TASK gives orthorhombic AtF₃ (Cmcm, no. 63) a calculated E_g of 2.35 eV.

r²SCAN predicts that orthorhombic zirconium disilicide (ZrSi₂) (Cmmm, no. 65) has a near-Fermi-level density of states (DOS, window half-width ≈ 0.2 eV) of 0.295 states/eV per atom, an orientationally averaged unscreened plasma frequency of 3.739 eV, a ρ_0λ averaged over transport directions of 21.79 10⁻¹⁶ Ω m² and an energy difference ΔE with respect to the Cmcm phase of 102.3 meV atom⁻¹.

r²SCAN predicts that SrIrGe (P-6m2) has a magnitude of the Ge quadrupole coupling constant of 56.5 MHz and a highest-frequency Ge NQR line of 9.42 MHz.

r²SCAN+U gives rhombohedral V₃MoO₆ (R3, no. 146) (remark: without LO-TO splitting) a highest phonon wavenumber at q = 0 (without LO–TO splitting) of 654 cm^-1.

r²SCAN+rVV10 with HSE06 band edges predicts that Mg on W's site in 2H-WSe2 (P63/mmc) (in the growth that favours it most) (remark: further charges may be stable) has a defect formation energy at mid-gap of 3.12 eV.

HSE gives spinel manganese(II) chromite a double refraction at 193 nm calculated from HSE06 hybrid-functional bands of 0.000 and a 193 nm refractive index calculated with the HSE06 hybrid functional of 2.36.

HSE predicts that tetragonal SrMgCuSi₂ (I-4m2, no. 119) has a formation energy from the elements of -0.32 eV per atom.

HSE gives Cs2CdGeSO3 (P1) a formation energy from the elements of -1.44 eV per atom.